{"formula": "cesium strontium yttrium bromide (CsSr2YBr8)", "sg": "P2/m, No. 10", "xc": "r2SCAN+rVV10", "ΔE(VB1–VB2) [eV]": 0.58}
{"formula": "AlPO4", "sg": "P63mc", "xc": "DFT-r2SCAN", "ΔE(VB1–VB2) [eV]": 0.00}
{"formula": "lead promethium oxide (Pb2Pm2O7)", "sg": "Fd-3m, No. 227", "xc": "DFT-r2SCAN", "ΔE(VB1–VB2) [eV]": 0.00}
{"formula": "LiTaF6", "sg": "Fm-3m", "xc": "DFT-r2SCAN", "ΔE(VB1–VB2) [eV]": 0.00}